DFT results

Crystal, Symmetry, Case, Method, Remark, Result
(1 0 0) La4GaTe3 surface, No. 221, -, DFT (r2SCAN), "on the La2GaTe side of (100), next to Ga and La", barrier to splitting gaseous N2 in r2SCAN 0.15 eV; energy of N2's fragments side by side in r2SCAN -1.66 eV
Ni5O8, No. 12, at a temperature of 600 K, r2SCAN+U, -, median speed (heat carriers along the best direction) 3.3 km/s; median lifetime (heat carriers along the best direction) 9.6 ps